Computed values

| formula | symmetry | theory | energy difference E(lowest other structure found) − E(crystal) with both relaxed by an ML potential instead of DFT [meV per atom] |
|---|---|---|---|
| Ti3CaN4 | R-3m | a learned potential | 29 |